Simulation summary

Within r²SCAN, Sr3Ag2In3 [Cmcm] is found to have a volume per atom of 29.6 Å³/atom.
Within rVV10, a sheet of MnAsS4 [C2/m] (2 layers) is found to have a cleaving energy of 0.42 J/m².
Within r2SCAN with HSE06 band edges, La on the Ca site (LaCa) in CaAl2O4 [No. 11] (Δμ at the growth limit of lowest defect ΔHf) (remark: further charges may be stable) is found to have an E_f(q = +1, EF = E_VBM) of -3.40 eV.
ilmenite NaSbO3 [No. 148] (T = 300 K) was studied in r²SCAN, where its frequency below which phonons contribute 50% of κL in 100 nm grains equals 87 1/cm and its frequency below which phonons contribute 90% of κL in 100 nm grains equals 206 1/cm.